First-principles data

compound, space group, functional, RPA underbinding in the cohesive energy [eV atom⁻¹]
Mg₃CaO₄, Cmmm, derived from diffusion Monte Carlo on cohesion (with LDA's fixed nodes) and from the RPA on formation and cohesion (on r2SCAN's orbitals), 0.19